Calculated properties

With r2SCAN meta-GGA, we obtain for N3PZr (C2/c, No. 15) a N a-axis RMS displacement at 298 K of 0.064 Å, a root mean square displacement (RMSD) of N along the crystallographic b axis at 298 K of 0.070 Å and a N c-axis RMS displacement at 298 K of 0.066 Å.
Calculations on Li2Nb2SeS3 (P3m1) with r2SCAN meta-GGA yield a Li c-axis RMS displacement at 298 K of 0.123 Å, an rms vibrational amplitude of lithium in a direction perpendicular to c at 298 K of 0.136 Å, a Nb c-axis RMS displacement at 298 K of 0.061 Å, an rms vibrational amplitude of niobium in a direction perpendicular to c at 298 K of 0.062 Å, a Se c-axis RMS displacement at 298 K of 0.068 Å and an rms vibrational amplitude of selenium in a direction perpendicular to c at 298 K of 0.071 Å.